WRh3 in P63/mmc | PBEsol | electrical resistivity anisotropy ratio (max/min) 1.21 | minimum eigenvalue of the electron-phonon resistivity tensor ρe-ph at 300 K 16.79 μΩ·cm | resistivity of a square wire of width 8 nm at 300 K 22.7 μΩ·cm | Drude relaxation time at 300 K 12.4 fs | DFT-PBEsol intraband plasma frequency 4.56 eV | ρph(77 K) from Ziman's resistivity formula 2.30 μΩ·cm